DFT results

[r2SCAN] tetragonal SrLaIn6 [P4/mmm]: interband ε2 at 3 eV = 6.4, interband ε2 at 5 eV = 4.9
[r2SCAN] monoclinic Ba2Sn2Ge [C2/m]: interband ε2 at 0.5 eV = 22, interband ε2 at 0.75 eV = 27, interband ε2 at 1 eV = 21, interband ε2 at 1.25 eV = 16, interband ε2 at 1.5 eV = 14, interband ε2 at 2 eV = 17
[r2SCAN+rVV10] orthorhombic BaAuF [Cmcm]: interband ε2 at 3 eV = 8.9, interband ε2 at 5 eV = 4.2
[r2SCAN] hexagonal Ca5CdPb3 [P6_3/mcm]: interband ε2 at 0.5 eV = 42, interband ε2 at 0.75 eV = 15, interband ε2 at 1 eV = 13, interband ε2 at 1.25 eV = 18, interband ε2 at 1.5 eV = 24, interband ε2 at 2 eV = 16